{"compound": "(0 0 1)-oriented HO6SrTeV surface", "space_group": "P2_1/c, no. 14", "system": "terminated by O over O and Sr", "method": "DFT (r2SCAN)", "surface energy [J/m^2]": 0.39}
{"compound": "Au2FeNi", "space_group": "P4mm, no. 99", "method": "hybrid DFT (HSE06)", "theoretical energy band gap [eV]": 0.00}
{"compound": "Cu2WSe4", "space_group": "I-42m", "system": "at 600 K", "method": "r2SCAN+rVV10", "3rd-order/2nd-order force ratio in percent for thermal displacements with classical statistics": 25, "Γ_4ph as a percentage of Γ_total for heat-carrying phonons": 19, "percentage contribution of tunneling to thermal conductivity": 5}
{"compound": "AuIr2Y3Zn3", "space_group": "P-62m, no. 189", "method": "DFT (r2SCAN)", "σ_abs/V for a small spherical nanoparticle in water at λ = 400–700 nm [μm²/μm³]": 16, "σ_abs/V for a small spherical nanoparticle in water at λ = 700–1350 nm [μm²/μm³]": 4.6}
{"compound": "NY2", "space_group": "R-3m, no. 166", "method": "r2SCAN+rVV10", "real part of the dielectric constant at a wavelength of 633 nm": 1.4, "imaginary dielectric function ε2(633 nm)": 7.4}
{"compound": "C4Hf2SiTi", "space_group": "P3m1, no. 156", "system": "40% unlike-species pairs, P3m1 ordering", "method": "DFT-PBEsol", "relative energy vs. the P3m1 ordering with 20% heteroatomic pairs [meV atom⁻¹]": -45.74}
{"compound": "ZnFeIrO6", "space_group": "P-31c", "method": "r2SCAN+U shifted to the HSE06 gap", "theoretical absorption onset relative to the band gap [eV]": 0.21, "optical absorption edge at 10 μm⁻¹ (direct transitions only) [eV]": 1.51, "linear absorption coefficient (direct transitions, 589 nm) [per μm]": 47, "photovoltaic efficiency limit of a 0.5 μm film from direct optical transitions [%]": 26.5}
{"compound": "HfPd5Zn4", "space_group": "P4/mmm, no. 123", "method": "DFT (r2SCAN)", "real part of the dielectric constant at a wavelength of 633 nm": -8.8, "imaginary dielectric function ε2(633 nm)": 9.5}
{"compound": "GeP", "space_group": "R-3m, no. 166", "system": "2D slab, layer number N = 1", "method": "rVV10", "cleavage energy [J/m^2]": 0.39}
{"compound": "Bi2O2Se", "space_group": "I4/mmm, no. 139", "system": "[001], [110] shear strain component = +1.5%", "method": "DFT-PBEsol", "lowest Γ-point phonon frequency excluding acoustic modes (imaginary reported as negative) [cm^-1]": 52.27}
{"compound": "Ba2CuZnCr2F14", "space_group": "C2/c", "method": "r2SCAN+U", "electron DOS mass mde [m₀]": 18, "effective density of states at the conduction band edge at 300 K [per cm³]": 1.9e+21, "energy separation to the next conduction band of the same spin [eV]": 0.00, "opposite-spin CB edge relative to the overall CB minimum [eV]": 2.94, "density-of-states mass md* for holes [m₀]": 12, "effective valence band density of states (300 K) [per cm³]": 1e+21}
{"compound": "delafossite PdCoO2", "space_group": "R-3m", "system": "As substituting for O, 1 in 14", "method": "SCAN+rVV10", "remark": "doubtful", "DOS within ~0.4 eV of EF [states/eV per atom]": 0.296}
{"compound": "K2O12PbTe3", "space_group": "R-3m, no. 166", "method": "DFT (r2SCAN)", "nearest-neighbour Te–O distance [Å]": 1.88, "nearest-neighbour Pb–O distance [Å]": 2.16, "nearest-neighbour K–O distance [Å]": 2.98}
{"compound": "B2Fe4Y", "space_group": "Cmmm, no. 65", "method": "DFT (r2SCAN)", "real part of the dielectric constant at a wavelength of 633 nm": -5.1, "imaginary dielectric function ε2(633 nm)": 18}
{"compound": "Ba3Sn3Zn2", "space_group": "Cmcm, no. 63", "method": "DFT (r2SCAN)", "interband contribution to ε2 at 3 eV": 15, "interband contribution to ε2 at 5 eV": 5.5}
{"compound": "CsHgSbTe3", "space_group": "Pbca, no. 61", "method": "DFT (r2SCAN)", "calculated density [g/cm3]": 5.87, "energy above the convex hull of competing phases [meV atom⁻¹]": -25, "cohesive energy [eV per atom]": 2.28}